formula & space group & case & theory & remark & barrier to splitting gaseous CO2 in RPBE [eV] & transition-state energy for splitting CO2 in RPBE [eV] & energy of CO2's fragments side by side in RPBE [eV] \\
\hline
Pt2SeS & P-4m2 & (112) surface & RPBE & on (112), C next to Pt, O to Se & 2.099 & 2.10 & 1.69 \\